Computed values

NiPtBi (P-3m1) by r2SCAN+rVV10 -> cell volume per atom 20 Å³/atom